First-principles data

SrMn2GaAs3 (R3m) by r2SCAN => volume of the conventional unit cell (hexagonal axes) 493.7 Å³, number of formula units Z 3
Li2TlAsI6 (R-3) by PBEsol => conventional cell volume (hexagonal axes) 1077 Å³, number of formula units Z 3
NaLiSnTeO6 (R3) by r2SCAN => unit-cell volume (hexagonal axes) 366.2 Å³, number of atoms in the cell 30
Mn2SnAl (P4/mmm) by optB86b-vdW => unit cell volume (4 atoms) 58.77 Å³, volume per atom 14.69 Å³
fcc aluminum by LDA => volume of the conventional unit cell 63.57 Å³, number of atoms in the cell 4
alpha-stannous oxide by PBE => conventional cell volume 75.88 Å³, number of formula units Z 2
NdTa3O9 (P21/m) by r2SCAN => unit cell volume 334.6 Å³, number of atoms in the cell 26
ZnCdTe2 (I-42d) by bond-order (force field) => unit cell volume 488.4 Å³, number of formula units Z 4
LuBiO4 (P2/c) by AM05 => cell volume (Z = 2) 152.7 Å³
C10H8I2N2Pt (C2/c) by r2SCAN+D3(BJ)-ATM => cell volume V (92 atoms) 1191 Å³
K3Cu3P2 (R-3m) by r2SCAN+rVV10 => unit cell volume (hexagonal axes, 24 atoms) 541.9 Å³
BaCuAl2 (R-3m) by r2SCAN => volume of the unit cell (hexagonal axes, 12 atoms) 297.5 Å³
Pb4SnTe5 (I4/mmm) by r2SCAN => volume of the unit cell (Z = 2) 688.1 Å³, volume per atom 34.41 Å³
Ca2CuO2F2 (I4/mmm) by r2SCAN => unit cell volume (Z = 2) 177.6 Å³
TiCo2As2 (P-3m1) by PBEsol => cell volume V 71.33 Å³, number of formula units Z 1, volume per atom 14.27 Å³
LiAuO (I4/mmm) by PET-OMat-S (machine-learned potential) => cell volume 331.5 Å³, number of formula units Z 8
Ca2ZnFeSi4O12 (C2) by r2SCAN+U => conventional cell volume (Z = 2) 448.4 Å³
Au5Pt (P4/mmm) by PBEsol => unit cell volume 99.88 Å³, number of formula units Z 1
CsRbWF6 (P3m1) by HSE06 => volume of the unit cell 170.0 Å³, number of formula units Z 1, volume per atom 18.89 Å³
CaIn2As2 (R-3m) by PET-OMAD-S (machine-learned potential) => unit cell volume (hexagonal axes) 394.4 Å³, number of formula units Z 3
Ba3HfRe2O9 (P4/mmm) by r2SCAN => conventional cell volume 204.9 Å³, number of atoms in the cell 15
Rb2CdZnF6 (Fm-3m) by PBEsol => unit-cell volume (40 atoms) 618.1 Å³
In4Ti3Br12 (Cm) by r2SCAN+U+rVV10 => volume of the conventional unit cell (38 atoms) 1166 Å³
Ba2LaCoO6 (Fm-3m) by PBEsol => volume of the conventional unit cell 578.1 Å³, number of atoms in the cell 40
Fr6I5Cl (C2/m) by r2SCAN+rVV10 => volume of the conventional unit cell 1364 Å³, number of atoms in the cell 24
MgSbAsO6 (P-31c) by r2SCAN => conventional cell volume (18 atoms) 194.2 Å³
Ag2ZnSnS2Te2 (Fmm2) by PBEsol => unit cell volume 844.8 Å³, number of formula units Z 4
LiHfPtIn (F-43m) by MACE-MPA-0 (machine-learned potential) => unit-cell volume (Z = 4) 272.7 Å³
wurtz-kesterite copper zinc silicon sulfide by PET-MAD-S 1.6+D3(BJ) (machine-learned potential) => volume of the conventional unit cell 282.2 Å³, number of formula units Z 2
ilmenite LN by PW91 => unit-cell volume (hexagonal axes) 342.1 Å³, number of formula units Z 6, volume per atom 11.40 Å³
rubidium hexafluorogermanate (P63mc) by r2SCAN+rVV10 => cell volume V 282.1 Å³, number of formula units Z 2
NbTa2MoB4 (Amm2) by HSE06 => volume of the unit cell (16 atoms) 174.9 Å³, volume per atom 10.93 Å³